Computed values

## orthorhombic Y4MnGe8 (yttrium manganese germanide) (Pmm2, orthorhombic)
r²SCAN results
volume of the unit cell (Z = 1): 270.0 Å³

## monoclinic TlZnCrSe3 (thallium zinc chromium selenide) (P21/m, monoclinic)
r²SCAN results
volume of the conventional unit cell (Z = 2): 294.4 Å³